NiTe2O5 [Pnma, orthorhombic] was studied in Meep, on r²SCAN+U with the gap of HSE06, where its wire-grid polarizer extinction ratio at 248 nm equals 14.5 dB and its wire grid polarizer transmission (248 nm) equals 61 %.
Within Meep, on r²SCAN+rVV10 with the gap of HSE06, LiGaTe2 [Pna2_1, orthorhombic] is found to have a wire-grid polarizer extinction ratio at 248 nm of 47.7 dB and a wire grid polarizer transmission (248 nm) of 39 %.
Within Meep, on r²SCAN, SrNbO3 [Pnma] is found to have a wire-grid polarizer extinction ratio at 248 nm of 8.1 dB and a wire grid polarizer transmission (248 nm) of 75 %.
Within Meep, on r²SCAN, Fe3Cr3W8N16 [P-3m1, trigonal] (gap: HSE06, wavelength: 248, period: 100, width: 30, height: 150) is found to have a wire-grid polarizer extinction ratio at 248 nm of 41.1 dB and a wire grid polarizer transmission (248 nm) of 41 %.
SrFe2OS2 [Pmmn, orthorhombic] was studied in Meep, on r²SCAN with the gap of HSE06, where its wire-grid polarizer extinction ratio at 248 nm equals 19.4 dB and its wire grid polarizer transmission (248 nm) equals 54 %.